Simulation summary

r²SCAN+rVV10 predicts that RbTcO2F4 (space group P-421m) has a number of electrons in occupied 2p states per F atom of 5.6 and a fluorine 2p band centre (filled states only, valence band top at zero) of -1.85 eV.